Computed values

Within r2SCAN meta-GGA, a neutral vacant oxygen site in BeO (beryllium monoxide) (wurtzite, charge state 0) (remark: this method missed its lab check) is found to have an E_form vs. ½ O2(g) of 8.01 eV.
Sr4MnRuO8 (#65) was studied in r²SCAN+U and HSE06, where its static dielectric constant equals 20.8.
SrAlSnH (P3m1) was studied in r2SCAN meta-GGA, where its density of states effective mass for electrons equals 1.3 mₑ, its CB effective density of states at 300 K equals 3.8e+19 per cm³, its splitting between the lowest and second-lowest conduction bands equals 1.00 eV, its effective mass of a hole (m*h) equals 0.27 mₑ, its density-of-states mass md* for holes equals 0.50 mₑ and its valence band effective density of states Nv at 300 K equals 9e+18 per cm³.
Ta3AsP2 (#187) was studied in HSE06 hybrid DFT, where its lowest q = 0 optical phonon frequency ν_opt (minus sign if imaginary) equals 130.2 cm⁻¹.